Simulation summary

We ran G₀W₀@r2SCAN, before the exciton on zinc-blende ruthenium carbide and found that its calculated G0W0 band gap without excitonic effects is 0.77 eV.
We ran HSE on BeGaB (space group F-43m) (temperature: 300) and found that its κ$_L$,c (300 K, BTE, HSE06) is 19.92 W m⁻¹ K⁻¹.
When V$_{\mathrm{H}}$ in Na$_2$PtH$_6$ (space group Fm-3m, #225) is calculated with r2SCAN with HSE06 band edges, the number of singly occupied orbitals in the +1 charge state is 0.00, the number of singly occupied orbitals in the 0 charge state is 1 and the number of singly occupied orbitals in the -1 charge state is 0.00.
We ran r2SCAN+rVV10 on the (10-11) facet of K$_4$HgAs$_2$ (space group R-3m, #166) (K-terminated, with K and As beneath, from the bulk band edges) and found that its conduction band minimum below the vacuum level is 1.3 eV.